Simulation summary

| Formula | Symmetry | Functional | Result |
|---|---|---|---|
| C8H10N2OS | P-1, no. 2 | r2SCAN+rVV10 | S NQCC (absolute value) 36.8 MHz; highest nuclear quadrupole resonance frequency of sulfur 18.7 MHz |
| C16H18N4Na2O12V2 | P-1, no. 2 | r2SCAN+rVV10 | V NQCC (absolute value) 5.41 MHz; highest nuclear quadrupole resonance frequency of vanadium 1.05 MHz |
| K2Mo2O5(C2O4)2·2H2O | P2_1/c, no. 14 | r2SCAN+U+rVV10 | Mo NQCC (absolute value) 5.11 MHz; highest nuclear quadrupole resonance frequency of molybdenum 1.39 MHz |
| Sr3MgRe2N6 (strontium magnesium rhenium nitride) | P-3m1, no. 164 | DFT-r2SCAN | Re NQCC (absolute value) 1973 MHz; highest nuclear quadrupole resonance frequency of rhenium 592 MHz; principal EFG component Vzz at the N site 5.46 ×10²¹ V/m²; quadrupole asymmetry parameter for nitrogen 0.51; N NQCC (absolute value) 2.70 MHz; highest nuclear quadrupole resonance frequency of nitrogen 2.37 MHz |
| Li7CoN4 (lithium cobalt nitride) | P4_2/nmc, no. 137 | DFT-r2SCAN | N NQCC (absolute value) 2.77 MHz; highest nuclear quadrupole resonance frequency of nitrogen 2.23 MHz |
| Cu2MgSiS4 | I-42m, no. 121 | DFT-r2SCAN | S NQCC (absolute value) 17.0 MHz; highest nuclear quadrupole resonance frequency of sulfur 8.53 MHz |
| CoAlCr4S8 (cobalt aluminum chromium sulfide) | F-43m, no. 216 | DFT-r2SCAN | Al NQCC (absolute value) 0.810 MHz; highest nuclear quadrupole resonance frequency of aluminum 0.243 MHz; principal EFG component Vzz at the Cr site -0.71 ×10²¹ V/m²; quadrupole asymmetry parameter for chromium 0.01; Cr NQCC (absolute value) 2.59 MHz; highest nuclear quadrupole resonance frequency of chromium 1.30 MHz |
| GeNb2Se6 | C2/m, no. 12 | r2SCAN+rVV10 | Nb NQCC (absolute value) 33.9 MHz; highest nuclear quadrupole resonance frequency of niobium 5.43 MHz |
| SrGaPO | P6_3mc, no. 186 | DFT-r2SCAN | O NQCC (absolute value) 3.91 MHz; highest nuclear quadrupole resonance frequency of oxygen 1.17 MHz |
| SrCaPdO3 (strontium calcium palladium oxide) | C2/m, no. 12 | DFT-r2SCAN | Ca NQCC (absolute value) 2.34 MHz; highest nuclear quadrupole resonance frequency of calcium 0.501 MHz |
| Pd-Pt-In compound PdPtIn | C2/m, no. 12 | DFT-r2SCAN | In NQCC (absolute value) 107 MHz; highest nuclear quadrupole resonance frequency of indium 17.8 MHz |
| ScHf3Zr3N8 (scandium hafnium zirconium nitride) | R-3m, no. 166 | DFT-r2SCAN | Hf NQCC (absolute value) 493 MHz; highest nuclear quadrupole resonance frequency of hafnium 96.4 MHz; principal EFG component Vzz at the Zr site -2.55 ×10²¹ V/m²; quadrupole asymmetry parameter for zirconium 0.78; Zr NQCC (absolute value) 10.9 MHz; highest nuclear quadrupole resonance frequency of zirconium 2.98 MHz |